Simulation summary

We ran PET-OMat-S (machine-learned potential) on GdY (R-3m) (remark: not the ground state) and found that its unit-cell volume (hexagonal axes) is 195.7 Å³, its number of atoms in the cell is 6 and its volume per atom is 32.62 Å³.